{"formula": "Gd4Zr3O12", "sg": "#2", "case": "T = 300 K", "xc": "r2SCAN meta-GGA", "κ_L along a in a single 100 nm grain [W/mK]": 2.2, "lattice thermal conductivity along the b axis within a single 100 nm grain [W/mK]": 2.1, "grain-interior phonon thermal conductivity parallel to c at 100 nm grain size [W/mK]": 1.8}